- Ni₂K₂CsO₄ (No. 63): PBE+U (remark: another spin order may be lower) net magnetisation 1.00 μB per formula unit
- Ga₂TiZr₂ (No. 127): DFT-PBEsol (remark: other calculations of this phase find no net moment) net magnetisation 1.04 μB per formula unit